## CsCl-type HfRu
PBE results
cell volume: 34.17 Å³
number of atoms in the cell: 2
volume per atom: 17.08 Å³